Simulation summary

| Compound | Symmetry | Theory | Remark | Result |
|---|---|---|---|---|
| LaFCl2 | R3m | rev-vdW-DF2 | - | cell volume V (hexagonal axes, 12 atoms) 284.5 Å³; volume per atom 23.71 Å³ |
| RbNaIn2Br4 | P2/m | r2SCAN+SOC | - | cell volume V 284.5 Å³; number of atoms in the cell 8; volume per atom 35.57 Å³ |
| Nb6IrAl | Pm-3 | DFT-LDA | - | unit-cell volume (Z = 1) 132.2 Å³ |
| Y2Ti3O9 | Pnma | r2SCAN meta-GGA | - | unit cell volume (56 atoms) 656.3 Å³ |
| Ge3C | P-4m2 | DFT (PBEsol) | - | unit-cell volume 67.31 Å³; number of atoms in the cell 4; volume per atom 16.83 Å³ |
| SrCa2F6 | C2/m | PBE+D3(BJ) | - | volume of the unit cell 263.5 Å³; number of formula units Z 2 |
| Cr3RhIr4 | I4/mmm | r2SCAN meta-GGA | - | unit cell volume 218.7 Å³; number of atoms in the cell 16 |
| SrHgOSe | R3m | DFT-LDA | - | conventional cell volume (hexagonal axes, Z = 3) 305.5 Å³ |
| MoGeSi | Pmn21 | DFT-LDA | - | cell volume 173.2 Å³; number of formula units Z 4 |
| Cu2ZnO3 | F222 | r2SCAN+rVV10 | - | cell volume 263.8 Å³; number of formula units Z 4 |
| LaMnCu2 | P4/mmm | PET-OMat-S (machine-learned potential) | not the ground state | conventional cell volume 72.40 Å³; number of atoms in the cell 4; volume per atom 18.10 Å³ |
| WTi3O8 | Immm | DFT (PBEsol) | doubtful | volume of the unit cell 254.1 Å³; number of formula units Z 2 |
| B4 zinc(II) oxide | - | PBE0 | - | unit-cell volume (Z = 2) 47.68 Å³ |
| Sc3GaC | Pm-3m | r2SCAN meta-GGA | - | cell volume (Z = 1) 89.10 Å³ |
| cubic strontium molybdate(IV) | - | DFT (PBE) | - | volume of the unit cell 63.83 Å³; number of formula units Z 1 |
| beta-NaFeO2-type LGSe | - | r2SCAN meta-GGA | - | volume of the unit cell (Z = 4) 374.6 Å³ |